monoclinic Ba4Re2O9(BO3) (space group #8) / DFT (r2SCAN) / cell volume V (Z = 2) 548.0 Å³
RbLiSe (space group P-6m2) / DFT (r2SCAN) / cell volume V (3 atoms) 84.61 Å³ / volume per atom 28.20 Å³
EuPdGe3 (space group I4mm) / DFT (r2SCAN) / cell volume V (10 atoms) 201.0 Å³ / volume per atom 20.10 Å³
cubic MnRh2Ga (space group #225) / BEEF-vdW / cell volume V 225.3 Å³ / number of atoms in the cell 16 / volume per atom 14.08 Å³
NbSiSb (space group P4/nmm) / mBEEF / cell volume V (6 atoms) 106.4 Å³
orthorhombic CaAuAs (space group #38) / DFT (r2SCAN) / cell volume V 136.4 Å³ / number of atoms in the cell 6 / volume per atom 22.74 Å³
orthorhombic HfZrNi2Ge2 (space group #31) / DFT-PBEsol / cell volume V 180.7 Å³ / number of formula units Z 2
rhombohedral SrZrO3 (space group #148) / MACE-MPA-0 (machine-learned potential) / cell volume V (hexagonal axes, 30 atoms) 466.1 Å³
rhombohedral TiV2Si2C5 (space group #160) / MACE-MPA-0 (machine-learned potential) / cell volume V (hexagonal axes, Z = 3) 345.2 Å³ / volume per atom 11.51 Å³
trigonal TiMo3Si2C6 (space group #156) / MACE-MPA-0 (machine-learned potential) / cell volume V 144.2 Å³ / number of formula units Z 1
hexagonal UIrGa (space group #189) / DFT (r2SCAN) / cell volume V (Z = 3) 170.3 Å³
trigonal Li18Si3Ge5 (space group #156) / PW91 / cell volume V 406.4 Å³ / number of formula units Z 1 / volume per atom 15.63 Å³